Calculated properties

Crystal  Symmetry  Functional  Best power factor with holes, as a mean over directions, by a model fitted to full matrix elements [μW/(cm K²)]
BaPo  Fm-3m, #225  a model fitted to full electron-phonon transport (PBEsol, on bands fitted to HSE06's, with spin-orbit coupling)  7.1
ordered Ga0.25Al0.75P  P-43m, #215  a model fitted to full electron-phonon transport (PBEsol, on bands fitted to HSE06's, with spin-orbit coupling)  26
geikielite (MgTiO3)  R-3  a model fitted to full electron-phonon transport (PBEsol, on bands fitted to HSE06's, with spin-orbit coupling)  10
ZnSe  -  a model fitted to full electron-phonon transport (PBEsol, on bands fitted to HSE06's, with spin-orbit coupling)  9.8